DFT (r2SCAN) predicts that Ti2S (Pnnm) has a magnetic moment per formula unit of 0.00 μB.